Within DFT-HSE06, C16H10Cl2N2O4 (P21/c) is found to have a calculated least direct gap of 1.85 eV and a calculated band gap with spin-orbit coupling of 1.81 eV.
dipotassium rhodizonate (C3KO3) was studied in DFT-r2SCAN, where its electron Frohlich coupling equals 6.45 and its mean longitudinal polar phonon equals 35 meV.
a BeS(100) [F-43m]/ZnWO4(010) [P2/c] heterostructure was studied in r2SCAN+rVV10 with HSE06 band edges, where its valence offset (film less substrate) equals 2.37 eV and its conduction offset (film less substrate) equals 2.10 eV.
Within DFT-r2SCAN, K2Nd(NO3)5·2H2O (Fdd2, No. 43) is found to have an elastic constant (C11) of 39.6 GPa, an elastic constant (C12) of 17.7 GPa, an elastic constant (C13) of 12.2 GPa, an elastic constant (C22) of 39.4 GPa, an elastic constant (C23) of 16.9 GPa and an elastic constant (C33) of 35.6 GPa.
Within r2SCAN with HSE06 band edges, antisite N on the O sublattice in disilicon dinitride oxide (Si2ON2) (Cmc21, No. 36) is found to have an emission width at 300 K (electron capture at charge 0) of 0.76 eV.
K4SSe (C2/m, No. 12) was studied in r2SCAN+rVV10, where its bulk modulus equals 23 GPa.
Tb substituting for Sr in B2MgO5Sr (P21/c, No. 14) was studied in r2SCAN with HSE06 band edges, where its emission width at 300 K (hole capture at charge -1) equals 1.10 eV.
Within DFT-r2SCAN, Mg3Pd2Zn7 (R-3m, No. 166) is found to have a states at the Fermi level of 0.33 per eV per atom.